Ba3In2Ge4 [C2/m] | GGA-PBEsol | unit cell volume (18 atoms) 506.9 Å³ | volume per atom 28.16 Å³
KIrS2 [R-3m] | GGA-PBE | cell volume V (hexagonal axes, 12 atoms) 244.1 Å³
Ba2Cu4Sn3Bi [P-4m2] | HSE06 | volume of the conventional unit cell 244.1 Å³ | number of formula units Z 1
CaSn2N2 [R-3m] | r²SCAN+rVV10 | conventional cell volume (hexagonal axes) 273.9 Å³ | number of formula units Z 3
Sc4Mg [I4/m] | r²SCAN | cell volume 247.2 Å³ | number of atoms in the cell 10 | volume per atom 24.72 Å³
FeSc2GaO6 [Ibca] | r²SCAN+U | unit-cell volume 884.8 Å³ | number of formula units Z 8 | volume per atom 11.06 Å³
CsRb2AlF6 [P4/nmm] | r²SCAN | volume of the unit cell 357.6 Å³ | number of atoms in the cell 20 | volume per atom 17.88 Å³
Rb2AgMgCl5 [Cmc21] | r²SCAN+rVV10 | cell volume V 966.6 Å³ | number of atoms in the cell 36
CaIn2SnO6 [R3] | r²SCAN | unit cell volume (hexagonal axes) 390.5 Å³ | number of atoms in the cell 30
Ni7GaSb2 [I4/mmm] | r²SCAN | unit-cell volume 274.2 Å³ | number of atoms in the cell 20
Ca6Rh [P-31m] | r²SCAN+rVV10 | conventional cell volume (Z = 1) 260.8 Å³
YCr4B4 [Ccce] | GGA-PBE | volume of the conventional unit cell 388.1 Å³ | number of formula units Z 4